DFT results

According to MS-B86bl, Al4N2PAs (Cm) has a near-Fermi-level density of states (DOS, window half-width ≈ 0.2 eV) of 0.065 states/eV per atom.

According to PBEsol+DMFT at 600 K with a fixed double counting, paramagnetic, Ni2Pd3Ag (P4/mmm) (double counting: fixed, kelvin: 600) has an energy gap from paramagnetic DMFT of 0.0 eV, a m*/m_band (DMFT) of 2.20, a DMFT-calculated electronic heat capacity coefficient per f.u. of 66.9 mJ/(mol K²), a largest dynamically screened local magnetic moment along a single axis in the paramagnetic phase (DMFT) of 0.70 Bohr magnetons and a largest DMFT instantaneous on-site magnetic moment (z component) of 1.07 Bohr magnetons.